Calculated properties

formula & symmetry & method & ΔEf [eV per atom] \\
\hline
tetragonal Zr2Ag & I4/mmm & PBE & -0.12 \\
monoclinic Lu6P3As2Bi & C2/m & PET-OMat-S (machine-learned potential) & -1.36 \\